Simulation summary

MACE-MPA-0 (machine-learned potential) gives CdAg2SnTe4 [I-42m] a cell volume (16 atoms) of 561.0 Å³.